DFT results

crystal, space group, case, method, remark, result, observed
barium uranium neptunium oxide (Ba2UNpO6), "P-1, no. 2", -, hybrid DFT (HSE06), -, maximum magnitude of the atomic-sphere moment μ(Np) 2.62 μ_B; maximum magnitude of the atomic-sphere moment μ(U) 1.66 μ_B, -
potassium chloride (KCl), -, -, r²SCAN+rVV10, -, stiffness coefficient c11 52.3 GPa; stiffness coefficient c12 5.4 GPa; stiffness coefficient c44 6.2 GPa, "C11 = 40.95 GPa (adiabatic), C12 = 6.6 GPa (rocksalt), C44 = 6.2 GPa (rock-salt, single crystal, 293 K)"
Zn-Ga compound Zn3Ga5, "R-3m, no. 166", -, DFT (r2SCAN), -, atomic volume 16.7 Å^3/atom, -
1L-WTe2/1L-MoSe2, -, -, HSE06 with r²SCAN's spin-orbit shift, -, calculated band gap E_g of the bottom layer 1.795 eV; calculated band gap E_g of the top layer 1.139 eV, -
cobalt iron chromium oxide (CoFeCrO4), "Imma, no. 74", T = 300 K, r²SCAN+U, -, median free path ℓ of the phonons that carry heat 150 nm; median group speed of heat-conducting phonon modes 3.8 km/s; median lifetime of the phonons responsible for heat conduction 33 ps, -
Mg-Ni-Sn compound MgNi2Sn2, "Pmmn, no. 59", -, DFT (r2SCAN), -, "resistivity × MFP, worst axis 26.4 ×10⁻¹⁶ Ω m²", -
NaSbSeS, "P2/m, no. 10", -, PET-OMat-S (machine-learned potential), -, G_H 21.62 GPa; isotropic Young's modulus in the Voigt–Reuss–Hill (VRH) scheme 54.59 GPa; max. Γ phonon freq. (computed cell) 218.1 cm^-1; isotropic Poisson ratio (VRH) 0.263; longitudinal wave speed c_L in a polycrystal 3.973 km/s; polycrystalline shear wave velocity 2.254 km/s, -
Ni-Au-Zn compound Ni3AuZn2, "P4/mmm, no. 123", "(110) facet, 4.0 Å slab", DFT (PBEsol), -, vacuum work function 4.81 eV, -
hafnium tantalum telluride (Hf2TaTe6), "C2/m, no. 12", "2D slab, 1L nanosheet", r²SCAN+D3(BJ), -, energy of cleavage 0.35 J/m2, -
CdGaSbTe, "R3m, no. 160", T = 600 K, r²SCAN+rVV10, -, median free path ℓ of the phonons that carry heat 21 nm; median group speed of heat-conducting phonon modes 1.8 km/s; median lifetime of the phonons responsible for heat conduction 12 ps, -
germanium selenide (GeSe), "R-3m, no. 166", holes in the valence band, r²SCAN+SOC, "The undoped crystal's own electrons and holes change the coefficient by 10 μV/K or more up to 10¹⁹ per cm³ at 300 K, up to 10²⁰ at 600 K and up to 10²⁰ at 900 K, and the second set's often at heavier doping and lower temperature too. Those values, of which some even have their sign reversed, hang on the gap, and on giving electrons and holes the same relaxation time. r2SCAN usually makes a gap too narrow. HSE06 gives these bands a gap of 0.23 eV", maximum power factor per unit relaxation time (PF/τ) at room temperature 5.0 ×10¹⁰ W/(m K² s); maximum power factor per unit relaxation time (PF/τ) at 600 K 13 ×10¹⁰ W/(m K² s); maximum power factor per unit relaxation time (PF/τ) at 900 K 22 ×10¹⁰ W/(m K² s), -
barium tantalum niobium oxide (BaTaNbO6), "Cm, no. 8", "under uniaxial strain of +1.5% in the [001] direction, other dimensions fixed", HSE06+BSE, -, binding energy of the first direct exciton 1.169 eV; optical gap (lowest bright exciton) 4.404 eV; n_BSE(589 nm) 2.067, -
Mg3CdTe4, P-43m, -, DFT (r2SCAN), -, temperature derivative of the conduction band minimum energy at room temperature without thermal expansion -0.27 meV/K; zero-point renormalization of the conduction band minimum at fixed lattice parameters -32 meV; phonon-induced CBM shift at room temperature in a fixed cell -96 meV, -
Ti3Pt on top of AlGaN2 (10-10), -, -, DFT (r2SCAN), -, interfacial energy γ -0.36 J/m2, -
Mg2Zn3S4Te, "R3m, no. 160", under biaxial strain of -0.75% in the (0001) plane, SevenNet-0 (machine-learned potential), -, lowest ω_opt(Γ) (< 0 if imaginary) 26.95 cm^-1, -
LaAu11Ga, C2/m, -, DFT (r2SCAN), -, mean interband ε″ (800–2500 nm) 52, -